Calculated properties

When GaP, doped with 10^17 cm⁻³ Be, grown at 900 °C with anion share 0 is calculated with VASP (PBEsol with hybrid band edges), the log₁₀ of the hole density in cm⁻³ is 16.98, the acceptor ionization energy is 0.0392 eV, the log10 of the compensating charge density in cm⁻³ is 12.58 and the supersaturation (μ − μ_sat) is -0.919 eV. We ran a fit to the RPA's screening (on r2SCAN's bands) on α-HgI2 and found that its screening parameter μ is 1.14 Å⁻¹. When K2PtBr5 [Cmcm] is calculated with r2SCAN+rVV10, the atomic volume is 32.0 Å3/atom. When Sc2Mn4SiP2 [Amm2] is calculated with r2SCAN, the magnetic moment is 0.53 μ_B/atom. We ran PBEsol with the coupling to phonons on NaCl-type ThGe and found that its electronic heat capacity coefficient γ_el is 1.42 mJ/(mol K²). When tetragonal tungsten bronze Ba3Ta5O15 is calculated with r2SCAN, the magnetic moment is 0.00 μ_B/atom. We ran r2SCAN on Sc2TiAlC4 [Immm] and found that its magnetic moment is 0.00 μ_B/atom. We ran LDA on rock-salt RbH [Fm-3m] (remark: without LO-TO splitting) and found that its highest Γ-point phonon frequency is 484 cm⁻¹.